Computed values

orthorhombic Mn2C (Pnnm, #58) | PBEsol | magnetic moment: 2.94 μB per formula unit
B20-type MnGe | PBE (remark: other calculations of this phase find no net moment) | magnetic moment: 1.98 μB/formula unit
rhombohedral Fr2Ni2Br3Cl3 (R-3m, #166) | HSE06 (remark: another spin order may be lower) | total magnetic moment: 4.0 μB per formula unit
Mn2Co3Ga (Cmmm) | AM05 (remark: other calculations of this phase find no net moment) | magnetic moment: 8.20 μB per formula unit
monoclinic TiNbNi2 (Pm, #6) | r2SCAN | total spin moment per formula unit: 0.01 μB
monoclinic Rh3Co4Ni (Pm, #6) | PBEsol (remark: another spin order may be lower) | total spin moment per formula unit: 9.21 μB
tetragonal PdB2O4 (I-42d, #122) | r²SCAN+rVV10 | total magnetic moment: 0.00 μB per formula unit
trigonal Hf3Ta2C4 (P-3m1, #164) | r2SCAN | magnetic moment: 0.00 μB/formula unit
tetragonal ThP2S6 (P42/m, #84) | r²SCAN+rVV10 | net magnetic moment: 0.00 μB/formula unit
cubic VMnFeGa (F-43m, #216) | PBEsol | magnetic moment: 0.92 μB per formula unit
cubic Zr4Co7Ge6 (Im-3m, #229) | r2SCAN | total magnetic moment: 0.98 μB/formula unit
orthorhombic HfTa2O7 (Ima2, #46) | r²SCAN+rVV10 | magnetic moment: 0.00 μB per formula unit
cubic ZrNb2H4 (Fd-3m, #227) | r2SCAN | net magnetic moment: 0.00 μB/formula unit
Ag2GeSeS2 (Cmc21) | r2SCAN | net moment per formula unit: 0.00 μB
ScCrC2 (Cmcm) | PBE | total magnetic moment per formula unit: 0.00 μB
Zr4Al2C5 (P-3m1) | r2SCAN | total spin moment: 0.00 μB per formula unit
triclinic Ba2IrBiO6 (P-1, #2) | GAM (remark: other calculations of this phase find no net moment) | net moment per formula unit: 2.0 μB
rhombohedral Ba2MnB6O12 (R-3, #148) | r2SCAN | total magnetic moment per formula unit: 5.00 μB
monoclinic RbNiO2 (C2/m, #12) | r²SCAN+rVV10 (remark: the magnetic order is undecided) | net moment: 0.00 μB/formula unit
orthorhombic GdNiO3 | r²SCAN+U | net magnetic moment per f.u.: 8.0 μ_B
orthorhombic Ba3GeO (Pnma, #62) | r²SCAN+rVV10 | net magnetic moment: 0.00 μB per formula unit
monoclinic ZnIn2Se4 (P21/m, #11) | HSE06+D3 | magnetic moment: 0.00 μB per formula unit
rhombohedral LiFe3Pd4Al8 (R-3m, #166) | r2SCAN | net moment per formula unit: 0.00 μB
AlTa2O6 (Cmmm) | r2SCAN | total spin moment per formula unit: 0.00 μB
orthorhombic La2RhZn (Amm2, #38) | r2SCAN (remark: the magnetic order is undecided) | magnetic moment per formula unit: 0.27 μB
rhombohedral Al3VO6 (R32, #155) | r²SCAN+U | magnetic moment per formula unit: 0.00 μB
LaW2N3 (Cmmm) | r2SCAN | total magnetic moment per formula unit: 0.00 μB
rhombohedral Bi2Ge3Se6 (R3m, #160) | r²SCAN+D4 | magnetic moment per formula unit: 0.00 μB
cubic Ti4As3 (I-43d, #220) | r2SCAN | net moment per formula unit: 0.00 μB
trigonal SrCoAsO6 (P312, #149) | PBEsol+SOC (remark: other calculations of this phase find no net moment) | magnetic moment: 2.00 μB per formula unit
monoclinic Ca4AgBi (C2/c, #15) | r2SCAN | magnetic moment: 0.44 μB per formula unit
tetragonal AcTcGe (P4/nmm, #129) | r2SCAN | net magnetic moment: 0.00 μB per formula unit